GGA-PBEsol gives orthorhombic SnGaBO4 in Pnma a formation energy from the elements of -2.01 eV/atom.
SCAN+rVV10 predicts that Sc4Au6CuAg in I4mm has a formation energy from the elements of -0.89 eV/atom.
r²SCAN predicts that orthorhombic MnPd2Au3 in Fddd has a formation energy from the elements of -0.25 eV/atom.
GGA-PBEsol gives BaMg2As2 in Fddd a formation energy from the elements of -0.88 eV/atom.